Calculated properties

Within r²SCAN+U, BaEu2Mn2O7 (Cmcm) is found to have a quadrupole coupling size (Mn) of 13.5 MHz and a highest NQR line (Mn) of 4.04 MHz.

Within r²SCAN+rVV10, RuK2Br4Cl2 (C2/m, monoclinic) is found to have a quadrupole coupling size (Ru) of 191 MHz, a highest NQR line (Ru) of 57.2 MHz, a field gradient Vzz (Br) of 36.5 ×10²¹ V/m², a field gradient's asymmetry (Br) of 0.18, a quadrupole coupling size (Br) of 273 MHz and a highest NQR line (Br) of 137 MHz.

tetragonal LaOF was studied in r²SCAN, where its quadrupole coupling size (O) equals 0.091 MHz, its highest NQR line (O) equals 0.027 MHz, its field gradient Vzz (F) equals -0.03 ×10²¹ V/m² and its field gradient's asymmetry (F) equals 0.00.

Within r²SCAN+rVV10, Na4BaSb2 (R-3m) is found to have a quadrupole coupling size (Sb) of 33.3 MHz and a highest NQR line (Sb) of 10.0 MHz.

Ru5TaZr2Si2 (P4/mbm, tetragonal) was studied in r²SCAN, where its quadrupole coupling size (Ta) equals 107 MHz, its highest NQR line (Ta) equals 23.0 MHz, its field gradient Vzz (Si) equals -0.76 ×10²¹ V/m² and its field gradient's asymmetry (Si) equals 0.28.

Within r²SCAN, MnMgSb (Pnma, orthorhombic) is found to have a quadrupole coupling size (Mn) of 15.3 MHz, a highest NQR line (Mn) of 4.42 MHz, a field gradient Vzz (Sb) of 6.82 ×10²¹ V/m², a field gradient's asymmetry (Sb) of 0.37, a quadrupole coupling size (Sb) of 89.6 MHz and a highest NQR line (Sb) of 26.2 MHz.

RbSbO5H4 (P-1, triclinic) was studied in r²SCAN, where its quadrupole coupling size (Sb) equals 70.4 MHz and its highest NQR line (Sb) equals 19.1 MHz.

ZnAlPS (R3m) was studied in r²SCAN, where its quadrupole coupling size (S) equals 0.762 MHz and its highest NQR line (S) equals 0.381 MHz.

Within r²SCAN, ZnPd2Ba2 (Immm, orthorhombic) is found to have a quadrupole coupling size (Pd) of 167 MHz, a highest NQR line (Pd) of 46.4 MHz, a field gradient Vzz (Zn) of 7.31 ×10²¹ V/m², a field gradient's asymmetry (Zn) of 0.89, a quadrupole coupling size (Zn) of 21.6 MHz and a highest NQR line (Zn) of 5.81 MHz.

Within r²SCAN, Ga3Ru2La2 (P-1, triclinic) is found to have a quadrupole coupling size (Ru) of 154 MHz and a highest NQR line (Ru) of 43.5 MHz.

Ti2Ta6V (C2/m) was studied in r²SCAN, where its quadrupole coupling size (V) equals 1.11 MHz and its highest NQR line (V) equals 0.219 MHz.

CsCrI3 (Pbcn) was studied in r²SCAN+U+rVV10, where its quadrupole coupling size (Cr) equals 24.1 MHz and its highest NQR line (Cr) equals 12.4 MHz.

Within r²SCAN, Zn2Au6Cu (C2/m, monoclinic) is found to have a quadrupole coupling size (Zn) of 2.82 MHz and a highest NQR line (Zn) of 0.822 MHz.

Within r²SCAN, CoLuSi (Pnma, orthorhombic) is found to have a quadrupole coupling size (Co) of 48.3 MHz, a highest NQR line (Co) of 9.36 MHz, a field gradient Vzz (Si) of 1.44 ×10²¹ V/m² and a field gradient's asymmetry (Si) of 0.93.

Within r²SCAN+rVV10, ThMgBa2S5 (Cmc2_1, orthorhombic) is found to have a quadrupole coupling size (Th) of 1227 MHz and a highest NQR line (Th) of 342 MHz.

NiCu3S4 (I-42m, tetragonal) was studied in r²SCAN, where its quadrupole coupling size (S) equals 3.73 MHz and its highest NQR line (S) equals 1.87 MHz.